| formula | symmetry | system | method | remark | CBM effective mass [m_e] |
|---|---|---|---|---|---|
| Tl2CdPuSe4 | P2/m, no. 10 | - | r²SCAN+rVV10 | - | 5.20 |
| CsKAuH3 | P63/mmc, no. 194 | - | r²SCAN | - | 0.70 |
| NaRhGeO4 | Imma, no. 74 | - | r²SCAN | - | 0.87 |
| Ag2GeF7 | C2/c | - | r²SCAN | - | 49.00 |
| InAsS3 | C2/m, no. 12 | - | rVV10 | doubtful | 0.43 |
| AlAsSe4 | C2/c, no. 15 | - | r²SCAN+rVV10 | - | 0.73 |
| C16H15ClN4O2 | P-1, no. 2 | - | r²SCAN+rVV10 | - | 7.70 |
| Ca6VO8 | I4/mmm | - | r²SCAN+U | - | 5.50 |
| Pb2ZnSSe2 | Imm2, no. 44 | - | HSE06 | doubtful: the gap is so narrow that the bands may be inverted | 0.22 |
| YAuS2 | Pnma, no. 62 | - | r²SCAN | - | 0.87 |
| epsilon-bismuth trioxide | - | -1.2% isotropic strain within the (001) plane | PBEsol | - | 0.52 |
| Sr2FeCuO4 | C2/m, no. 12 | superlattice, 2/2 stacking | HSE06 | not the ground state | 0.86 |
| BiP5O14 | Pnma, no. 62 | - | r²SCAN | - | 3.10 |
| Sr3CaPu2N6 | C2/m, no. 12 | - | r²SCAN | - | 5.60 |
| SrSn2Te3 | Pmc21, no. 26 | - | r²SCAN+rVV10 | - | 0.27 |
| TeSe3O | P1, no. 1 | - | PBEsol | - | 0.99 |
| Cu2HgSnTe2S2 | C2, no. 5 | - | HSE06 with spin–orbit coupling | - | 0.10 |
| K2MnHf2Se6 | C2/m, no. 12 | - | r²SCAN+rVV10 | - | 0.85 |
| BiInCl6 | C2, no. 5 | - | r²SCAN+rVV10 | - | 1.90 |
| Ba2Zn(PO4)2 | C2/m, no. 12 | - | r²SCAN | - | 0.60 |
| CaFeO2Cl | C2/m, no. 12 | - | r²SCAN+U | - | 40.00 |
| Ba6Bi3Sb | P21/c, no. 14 | - | r²SCAN+rVV10 | - | 0.21 |
| InSiPS | P1 | - | HSE06 with spin-orbit coupling where it matters, over all directions | - | 0.43 |
| RbGeAs | P3m1, no. 156 | - | SCAN+rVV10 | doubtful: the gap is so narrow that the bands may be inverted | 0.24 |
| Cu2MnCl4 | Cmmm | - | r²SCAN+U | - | 0.36 |
| naphthalene | P21/c, no. 14 | at a pressure of 1 GPa | rVV10 | - | 2.99 |
| BeGa2S4 | I-4, no. 82 | - | r²SCAN | - | 0.51 |
| SnHg2Cd2S5 | Imm2, no. 44 | - | PBEsol | doubtful: the gap is so narrow that the bands may be inverted | 0.15 |
| In2Ga2TeS5 | Cm, no. 8 | - | r²SCAN+D3(BJ) | - | 0.23 |
| CaB9N | R-3m, no. 166 | - | r²SCAN | - | 0.59 |
| C6H6IP | P21/m | - | HLE16 | doubtful | 2.90 |
| BiMn3(BO3)4 | C2, no. 5 | - | r²SCAN+U | - | 3.00 |